First-principles data

## Ti6Nb3Au (P21/m)
DFT-r2SCAN results
per-atom electron population of the occupied Ti(3d) states: 2.9
occupied Ti 3d band center relative to the Fermi level: -1.25 eV
per-atom electron population of the occupied Nb(4d) states: 4.5
occupied Nb 4d band center relative to the Fermi level: -1.54 eV
per-atom electron population of the occupied Au(5d) states: 9.5
occupied Au 5d band center relative to the Fermi level: -5.42 eV

## ScAg₄In (P6/mmm, hexagonal)
DFT-r2SCAN results
per-atom electron population of the occupied In(5p) states: 2.8
occupied In 5p band center relative to the Fermi level: -2.64 eV

## LaCo₂Zn₅ (Immm, orthorhombic)
DFT-r2SCAN results
per-atom electron population of the occupied Zn(3d) states: 10
occupied Zn 3d band center relative to the Fermi level: -7.31 eV

## Y₃RhPd₂In₂Sn (Amm2, orthorhombic)
DFT-r2SCAN results
per-atom electron population of the occupied In(5s) states: 1.1
occupied In 5s band center relative to the Fermi level: -5.83 eV
per-atom electron population of the occupied In(5p) states: 2.2
occupied In 5p band center relative to the Fermi level: -2.32 eV
per-atom electron population of the occupied Sn(5s) states: 1.3
occupied Sn 5s band center relative to the Fermi level: -7.84 eV

## CsPdF₃ (Pm-3m, cubic)
DFT-r2SCAN results
per-atom electron population of the occupied Cs(5p) states: 5.9
normalized first moment of the occupied Cs 5p projected density of states about the VBM: -5.87 eV
per-atom electron population of the occupied Pd(4d) states: 8.3
normalized first moment of the occupied Pd 4d projected density of states about the VBM: -1.43 eV
per-atom electron population of the occupied F(2p) states: 5.7
normalized first moment of the occupied F 2p projected density of states about the VBM: -3.27 eV

## TiZnGa₂ (P4/mmm, tetragonal)
DFT-r2SCAN results
per-atom electron population of the occupied Ga(4p) states: 2.5
occupied Ga 4p band center relative to the Fermi level: -4.17 eV

## (H₃O)₂SiF₆·2H₂O (P2₁/c, monoclinic)
r²SCAN+rVV10 results
per-atom electron population of the occupied H(1s) states: 0.4
normalized first moment of the occupied H 1s projected density of states about the VBM: -6.34 eV
per-atom electron population of the occupied Si(3p) states: 0.6
normalized first moment of the occupied Si 3p projected density of states about the VBM: -4.31 eV
per-atom electron population of the occupied O(2p) states: 5.0
normalized first moment of the occupied O 2p projected density of states about the VBM: -3.41 eV

## Sc₄Ge₂Sb (I-42d, tetragonal)
DFT-r2SCAN results
per-atom electron population of the occupied Sc(3d) states: 1.8
occupied Sc 3d band center relative to the Fermi level: -2.05 eV
per-atom electron population of the occupied Ge(4s) states: 1.5
occupied Ge 4s band center relative to the Fermi level: -8.61 eV
per-atom electron population of the occupied Ge(4p) states: 3.4
occupied Ge 4p band center relative to the Fermi level: -2.35 eV

## RbK2CuF8 (P2/m)
DFT-r2SCAN results
per-atom electron population of the occupied F(2p) states: 5.6
normalized first moment of the occupied F 2p projected density of states about the VBM: -1.75 eV

## CrMoSe₂S₂ (P-6m2, hexagonal)
r²SCAN+rVV10 results
per-atom electron population of the occupied Cr(3d) states: 5.0
normalized first moment of the occupied Cr 3d projected density of states about the VBM: -2.24 eV
per-atom electron population of the occupied Mo(4d) states: 5.1
normalized first moment of the occupied Mo 4d projected density of states about the VBM: -3.53 eV
per-atom electron population of the occupied Se(4p) states: 4.3
normalized first moment of the occupied Se 4p projected density of states about the VBM: -3.13 eV

## double perovskite Cs₂CuSbCl₆
r²SCAN+rVV10 results
per-atom electron population of the occupied Cs(5p) states: 6.0
normalized first moment of the occupied Cs 5p projected density of states about the VBM: -8.45 eV
per-atom electron population of the occupied Cu(3d) states: 9.8
normalized first moment of the occupied Cu 3d projected density of states about the VBM: -1.32 eV
per-atom electron population of the occupied Sb(5s) states: 1.9
normalized first moment of the occupied Sb 5s projected density of states about the VBM: -8.72 eV

## PdInGa₄ (I4/mcm, tetragonal)
DFT-r2SCAN results
per-atom electron population of the occupied Ga(4s) states: 1.2
occupied Ga 4s band center relative to the Fermi level: -5.87 eV
per-atom electron population of the occupied Ga(4p) states: 1.9
occupied Ga 4p band center relative to the Fermi level: -3.84 eV

## Mn₂Ni₃Ge (R-3m, rhombohedral)
DFT-r2SCAN results
per-atom electron population of the occupied Ge(4p) states: 3.3
occupied Ge 4p band center relative to the Fermi level: -4.74 eV

## KAg(NO₃)₂ (P2₁/c, monoclinic)
DFT-r2SCAN results
per-atom electron population of the occupied K(3p) states: 6.0
normalized first moment of the occupied K 3p projected density of states about the VBM: -11.98 eV
per-atom electron population of the occupied Ag(4d) states: 9.9
normalized first moment of the occupied Ag 4d projected density of states about the VBM: -1.16 eV
per-atom electron population of the occupied N(2p) states: 1.8
normalized first moment of the occupied N 2p projected density of states about the VBM: -8.37 eV

## Na₂YOsO₆ (P2₁/c, monoclinic)
DFT-r2SCAN results
per-atom electron population of the occupied Y(4d) states: 1.3
occupied Y 4d band center relative to the Fermi level: -4.01 eV
per-atom electron population of the occupied Os(5d) states: 4.8
occupied Os 5d band center relative to the Fermi level: -6.46 eV
per-atom electron population of the occupied O(2p) states: 4.9
occupied O 2p band center relative to the Fermi level: -3.60 eV

## MgGaTe₃ (P2₁/m, monoclinic)
r²SCAN+rVV10 results
per-atom electron population of the occupied Ga(4s) states: 1.2
occupied Ga 4s band center relative to the Fermi level: -7.40 eV
per-atom electron population of the occupied Ga(4p) states: 1.8
per-atom electron population of the occupied Te(5s) states: 1.8
occupied Te 5s band center relative to the Fermi level: -11.36 eV
per-atom electron population of the occupied Te(5p) states: 4.5

## Zr2GaSb (P21/m)
DFT-r2SCAN results
per-atom electron population of the occupied Zr(4d) states: 3.2
occupied Zr 4d band center relative to the Fermi level: -2.21 eV
per-atom electron population of the occupied Ga(4s) states: 1.2
occupied Ga 4s band center relative to the Fermi level: -6.92 eV
per-atom electron population of the occupied Ga(4p) states: 2.3
occupied Ga 4p band center relative to the Fermi level: -3.12 eV

## Ti3Cu4Sn4 (Immm)
DFT-r2SCAN results
per-atom electron population of the occupied Sn(5p) states: 3.3
occupied Sn 5p band center relative to the Fermi level: -3.50 eV

## AuI3 (P-1)
r²SCAN+rVV10 results
per-atom electron population of the occupied Au(5d) states: 9.4
normalized first moment of the occupied Au 5d projected density of states about the VBM: -4.27 eV
per-atom electron population of the occupied I(5p) states: 5.2
normalized first moment of the occupied I 5p projected density of states about the VBM: -2.03 eV

## Cs₂RbNpF₈ (I-4m2, tetragonal)
r²SCAN+U results
per-atom electron population of the occupied Np(5f) states: 3.3
normalized first moment of the occupied Np 5f projected density of states about the VBM: -1.34 eV
per-atom electron population of the occupied F(2p) states: 5.6
normalized first moment of the occupied F 2p projected density of states about the VBM: -2.23 eV

## orthorhombic Li₂NiO₂
r²SCAN+U results
per-atom electron population of the occupied Ni(3d) states: 8.4
normalized first moment of the occupied Ni 3d projected density of states about the VBM: -1.84 eV
per-atom electron population of the occupied O(2p) states: 5.3
normalized first moment of the occupied O 2p projected density of states about the VBM: -3.59 eV

## MnSc₃Hf₃N₈ (R-3m, rhombohedral)
DFT-r2SCAN results
per-atom electron population of the occupied N(2p) states: 4.2
occupied N 2p band center relative to the Fermi level: -4.06 eV

## C15HClF10N2O2 (Cmc21)
r²SCAN+rVV10 results
per-atom electron population of the occupied N(2p) states: 3.1
normalized first moment of the occupied N 2p projected density of states about the VBM: -5.29 eV
per-atom electron population of the occupied Cl(3p) states: 5.1
normalized first moment of the occupied Cl 3p projected density of states about the VBM: -2.02 eV
per-atom electron population of the occupied F(2p) states: 5.2
normalized first moment of the occupied F 2p projected density of states about the VBM: -5.90 eV

## Sc5RuRh4 (P4/mmm)
DFT-r2SCAN results
per-atom electron population of the occupied Sc(3d) states: 1.8
occupied Sc 3d band center relative to the Fermi level: -2.37 eV
per-atom electron population of the occupied Ru(4d) states: 7.6
occupied Ru 4d band center relative to the Fermi level: -1.88 eV
per-atom electron population of the occupied Rh(4d) states: 8.4
occupied Rh 4d band center relative to the Fermi level: -2.71 eV